Calculated properties

## VMnNi2 intermetallic (space group I4/mmm, tetragonal)
DFT-r2SCAN results
log moment slope with log volume: 1.27
hydrostatic bulk modulus: 168 GPa